LaRhAl4Si2 (P4/mmm) / PBEsol+DMFT / Sommerfeld coefficient γ 4.800 mJ/(mol K²)
CrAs₂ (C2/m, No. 12) / PBEsol+DMFT / Sommerfeld coefficient γ 4.260 mJ/(mol K²)
V₃S₅Se (P3m1, No. 156) / PBEsol+DMFT / Sommerfeld coefficient γ 36.531 mJ/(mol K²)
La₂Cr₂C₃ (C2/m, No. 12) / PBEsol+DMFT / Sommerfeld coefficient γ 11.648 mJ/(mol K²)